Calculated properties

With r2SCAN+rVV10, we obtain for AlPSe3 in C2/m, no. 12 an energy above hull of 107 meV/atom, a cohesive energy of 3.51 eV/atom and a density of 3.81 g/cm³. With r2SCAN+U, we obtain for MnNiCuO4 in Imma, no. 74 an energy above hull of 50 meV/atom and a density of 5.63 g/cm³. Calculations on Mo2Cs3O7Br in P6_3/mmc, no. 194 with DFT (r2SCAN) yield an energy above hull of 0.0 meV/atom, a cohesive energy of 4.88 eV/atom and a density of 4.37 g/cm³. Calculations on C18H42B20 in P-1, no. 2 with r2SCAN+rVV10 yield an energy above hull of 125 meV/atom, a cohesive energy of 4.62 eV/atom and a density of 1.11 g/cm³.